DFT results

Sr3Al2Ge4 in C2/m; r2SCAN+D3(BJ); unit cell volume (18 atoms) 433.7 Å³
KLaS2 in R-3m; r2SCAN; unit cell volume (hexagonal axes, Z = 3) 350.0 Å³
SnWSe5 in I4mm; PET-OMat-S (machine-learned potential); volume of the unit cell 673.8 Å³; number of formula units Z 2
LaThN2I in P21/m; MACE-MPA-0 (machine-learned potential); unit cell volume 264.5 Å³; number of atoms in the cell 10
perovskite LaLuO3; HSE06; volume of the unit cell 293.4 Å³; number of formula units Z 4
La6PbBi in Fm-3m; r2SCAN; unit cell volume (Z = 4) 1048 Å³
CdSb2O6 in P-31m; r2SCAN+rVV10; unit cell volume (Z = 1) 114.2 Å³; volume per atom 12.69 Å³
Ba5Ga6O14 in Cmc2_1; r2SCAN; volume of the conventional unit cell (Z = 4) 1621 Å³
OsSbS in P2_1/c; SevenNet-l3i5 (machine-learned potential); unit-cell volume 228.1 Å³; number of formula units Z 4
HfTaTi2O8 in Cmmm; SevenNet-l3i5 (machine-learned potential); unit cell volume (Z = 2) 279.1 Å³
PSF3 in Pmn2_1; PBEsol+D3; unit cell volume 163.3 Å³; number of formula units Z 2
NbCu2 in P6/mmm; PBEsol; unit cell volume (3 atoms) 39.92 Å³; volume per atom 13.31 Å³
TaNb2WP4 in Pmm2; HSE06; unit-cell volume 121.9 Å³; number of formula units Z 1
RhPt2Al3 in P4/mmm; r2SCAN; volume of the conventional unit cell 84.12 Å³; number of formula units Z 1; volume per atom 14.02 Å³
Ag4Cd2Sn2SOTe6 in Cm; MACE-MPA-0 (machine-learned potential); unit cell volume (32 atoms) 978.9 Å³
PrCuAl in P-62m; r2SCAN; cell volume 187.7 Å³; number of formula units Z 3
MgZnO2 in Cm; PBE; cell volume V 392.9 Å³; number of atoms in the cell 32
Al2O3 in R3m; rigid-ion Morse (force field); unit cell volume (hexagonal axes) 131.8 Å³; number of atoms in the cell 15
CdZn3O4 in Cm; PBEsol; volume of the conventional unit cell 205.9 Å³; number of formula units Z 2
RaCd2P2 in P-3m1; HSE06; conventional cell volume (5 atoms) 133.5 Å³
NaAlSi in P-6m2; HSE06; unit cell volume 72.31 Å³; number of formula units Z 1
Zr5C2N3 in P-6m2; LAK; unit cell volume (Z = 1) 131.6 Å³
ScMgRuCu in F-43m; r2SCAN; cell volume V (16 atoms) 251.2 Å³; volume per atom 15.70 Å³
KLi2MnF6 in P-1; r2SCAN+U; volume of the unit cell 248.2 Å³; number of formula units Z 2; volume per atom 12.41 Å³